First-principles data

CsAgNpSe3 (Cmcm, orthorhombic) by r2SCAN+rVV10 → total magnetic moment 3.0 μB/formula unit